Formula, Space group, Functional, Result
SrPdIn, "P-6m2, hexagonal", r2SCAN, cell volume (3 atoms) 82.35 Å³; volume per atom 27.45 Å³
Rb2Li2MgZnSe4, C222, MACE-MPA-0 (machine-learned potential), unit cell volume 529.3 Å³; number of formula units Z 2
HfSHCl, "R3m, rhombohedral", rVV10, "cell volume V (hexagonal axes, Z = 3) 204.4 Å³; volume per atom 17.03 Å³"
RuRh, "P-6m2, hexagonal", PBE, volume of the conventional unit cell 27.89 Å³; number of atoms in the cell 2; volume per atom 13.95 Å³
ScMgB4, Cmmm, r2SCAN, cell volume 238.6 Å³; number of atoms in the cell 24
HfTaGe2Si2, C2, MACE-MPA-0 (machine-learned potential), cell volume V 192.6 Å³; number of formula units Z 2; volume per atom 16.05 Å³
HgZn3STe3, "P3m1, trigonal", PBEsol, cell volume V 217.6 Å³; number of formula units Z 1
cubic BaTiO3, Pm-3m, PET-MAD-S 1.6 (machine-learned potential), conventional cell volume 63.70 Å³; number of atoms in the cell 5
Cd(OH)F, "R3m, rhombohedral", r2SCAN+D4, "conventional cell volume (hexagonal axes, 12 atoms) 152.6 Å³"
ZrPd12Bi3, "P4/mmm, tetragonal", r2SCAN, volume of the conventional unit cell 271.2 Å³; number of atoms in the cell 16; volume per atom 16.95 Å³
Ti4CrN4, "I4/m, tetragonal", r2SCAN+rVV10, unit-cell volume (Z = 2) 182.8 Å³
Ni4Cu3Al11, Amm2, PBE, volume of the conventional unit cell (36 atoms) 514.8 Å³
In3GaP4, "P-43m, cubic", r2SCAN, unit cell volume 194.2 Å³; number of formula units Z 1
COTe, "R3m, rhombohedral", optPBE-vdW, unit cell volume (hexagonal axes) 257.0 Å³; number of atoms in the cell 9
Rb2I2Br3Cl, "R3m, rhombohedral", SG4, unit-cell volume (hexagonal axes) 884.9 Å³; number of formula units Z 3
LiFe(SO4)F, "P2_1/c, monoclinic", r2SCAN+U, unit cell volume 378.2 Å³; number of atoms in the cell 32; volume per atom 11.82 Å³
ZrOSe, "P4/nmm, tetragonal", r2SCAN, conventional cell volume 90.12 Å³; number of atoms in the cell 6; volume per atom 15.02 Å³
TeS3, R-3c, HSE12, "cell volume V (hexagonal axes, 24 atoms) 492.8 Å³; volume per atom 20.53 Å³"
YScO3, "Pnma, orthorhombic", PBEsol, unit cell volume 241.8 Å³; number of atoms in the cell 20; volume per atom 12.09 Å³
La2P4O13, "C222_1, orthorhombic", r2SCAN, volume of the conventional unit cell (Z = 4) 1176 Å³
Pb5Se5S, C2/m, PBEsol, unit cell volume 623.1 Å³; number of atoms in the cell 22
Rb3Ta2AsS11, "Cc, monoclinic", HSEsol, conventional cell volume (68 atoms) 1778 Å³
Pt3Cu3Ga2, "Pmmm, orthorhombic", PET-OMat-S (machine-learned potential), volume of the unit cell 112.1 Å³; number of formula units Z 1
ScB2N3, "R-3c, rhombohedral", vdW-DF2, volume of the unit cell (hexagonal axes) 398.0 Å³; number of atoms in the cell 36
Sn2S, "Cmcm, orthorhombic", optB86b-vdW, unit cell volume 360.7 Å³; number of atoms in the cell 12
Sc4In3YN8, "Pm, monoclinic", revTPSS, unit cell volume (16 atoms) 198.0 Å³
Cs3NpF7, "Cm, monoclinic", r2SCAN+U, unit-cell volume (Z = 2) 538.1 Å³; volume per atom 24.46 Å³
GaBP2, "R3m, rhombohedral", LDA, unit-cell volume (hexagonal axes) 184.3 Å³; number of atoms in the cell 12
PtCd3, "I4/mmm, tetragonal", BLYP, unit cell volume 165.8 Å³; number of formula units Z 2
Mn3Sn, "Pm-3m, cubic", r2SCAN, conventional cell volume (Z = 1) 67.84 Å³; volume per atom 16.96 Å³
Rb2NaRhI4Br2, "C2/m, monoclinic", AM05, cell volume (Z = 2) 803.4 Å³; volume per atom 40.17 Å³
Sb2O5, "C2/c, monoclinic", PBE0, conventional cell volume (Z = 4) 321.2 Å³